DFT results

[PBE+U] Ba2NiSi2O7 (space group P2_12_12, no. 18) (remark: another spin order may be lower): total magnetic moment = 2.00 μB/formula unit
[r2SCAN+U] Han blue (BaCuSi4O10) (remark: the magnetic order is undecided): magnetic moment = 1.00 μB/formula unit
[PBEsol] MgGa2SiN4 (space group I-42m): magnetic moment = 0.00 μB/formula unit
[r2SCAN] Zr5CoZn4 (space group P4/mmm, no. 123): magnetic moment per formula unit = 1.45 μB
[r2SCAN] V4O9 (space group C2/m, no. 12) (remark: the magnetic order is undecided): total spin moment per formula unit = 2.00 μB
[r2SCANh] bismuth vanadium tetraoxide (BiVO4) (space group Ama2, no. 40): magnetic moment per formula unit = 0.00 μB
[r2SCAN] Ag2MgF6 (space group P2_1/c, no. 14): net moment per formula unit = 0.00 μB
[r2SCAN+rVV10] Ni2HfS4 (space group C2/m): net magnetic moment = 0.00 μB per formula unit
[r2SCAN] Al2Hf5N8 (space group P-3m1, no. 164): total magnetic moment per formula unit = 0.00 μB
[r2SCAN] SrTa2NbO6 (space group Immm, no. 71): total magnetic moment per formula unit = 0.00 μB
[LDA] VCl3 (space group C2/m) (remark: another spin order may be lower): net magnetic moment = 2.0 μB per formula unit
[r2SCAN] NaNiSn (space group P2_1/c, no. 14): net moment per formula unit = 0.00 μB
[r2SCAN] RbSc4S6 (space group P2/m, no. 10): magnetic moment = 0.00 μB per formula unit
[r2SCAN] CuV(PO4)2 (space group P21/m) (remark: the magnetic order is undecided): net moment per formula unit = 0.00 μB
[r2SCAN] Na3TbHg2Pb2 (space group Fmm2, no. 42) (remark: 4f moments left out): net moment per formula unit = 0.00 μB
[MS2] HfCo2In (space group Fm-3m) (remark: other calculations of this phase find no net moment): total magnetic moment = 1.08 μB per formula unit